DFT results

Task: estimate the r2SCAN+rVV10 result for a self-trapped electron in BiScTe3 (R3m) (remark: no self-trapped carrier was found).
Answer: self-trapping energy E_ST 0.00 eV

Q: What does r2SCAN+rVV10 give for a self-trapped hole (STH) in Au3NbTe4 (P-43m, No. 215) (remark: no self-trapped carrier was found)?
A: The self-trapping energy E_ST is 0.00 eV.

Q: What does r²SCAN give for electron self-trapping in LiAsF6 (R-3, No. 148)?
A: The self-trapping energy E_ST is 1.91 eV, the level depth from the CBM (E_CBM − E) is 4.31 eV, the structural distortion energy ΔE_dist is 2.40 eV and the activation energy for hopping is 0.92 eV.

Q: What does r²SCAN give for a self-trapped hole (STH) in HgZnS2 (P-4m2, No. 115) (remark: no self-trapped carrier was found)?
A: The self-trapping energy E_ST is 0.00 eV.

Q: What does r²SCAN give for a self-trapped hole (STH) in Ba2Mg3F10 (C2/m, No. 12)?
A: The self-trapping energy E_ST is 1.97 eV, the level energy relative to the VBM (E − E_VBM) is 4.89 eV and the structural distortion energy ΔE_dist is 2.92 eV.

Task: estimate the r2SCAN+rVV10 result for a self-trapped hole in In3AlAs4 (P-43m) (remark: no self-trapped carrier was found).
Answer: self-trapping energy E_ST 0.00 eV

Q: What does r²SCAN give for a self-trapped electron in AgPO3 (P21/c)?
A: The self-trapping energy E_ST is 0.08 eV, the level depth from the CBM (E_CBM − E) is 1.28 eV and the structural distortion energy ΔE_dist is 1.20 eV.

Q: What does r²SCAN give for a self-trapped hole (STH) in Li4InAsO6 (C2, No. 5)?
A: The self-trapping energy E_ST is 0.71 eV, the level energy relative to the VBM (E − E_VBM) is 2.21 eV and the structural distortion energy ΔE_dist is 1.50 eV.